Computed values

vdW-DF3-opt1 gives CaPtAl (P-62m) a unit-cell volume of 174.1 Å³, a number of atoms in the cell of 9 and a volume per atom of 19.34 Å³.
PET-OMAD-S (machine-learned potential) predicts that La2PdIrIn4 (Amm2, orthorhombic) has a conventional cell volume of 363.9 Å³ and a number of formula units Z of 2.